DFT results

When U<sub>2</sub>SbTe (R-3m, rhombohedral) is calculated with r2SCAN+rVV10, the bulk elastic modulus is 59 GPa.
We ran r2SCAN+rVV10 on CaGa2Bi2 (R-3m) and found that its average Bader volume of Ca is 15.9 Å3, its average Bader volume of Ga is 22.5 Å3 and its average Bader volume of Bi is 43.2 Å3.
We ran G0W0@r2SCAN, plus r2SCAN's shift by spin-orbit coupling on Y<sub>2</sub>Mo<sub>4</sub>O<sub>15</sub> (P2<sub>1</sub>/c, monoclinic) (geometry optimized with r2SCAN) and found that its theoretical minimum direct energy gap is 5.80 eV.
We ran r2SCAN meta-GGA on Ti<sub>12</sub>In<sub>3</sub>Sn (Pmmm, orthorhombic) and found that its μ_0M_s is 0.55 T and its spin polarization P at the Fermi energy is 25 %.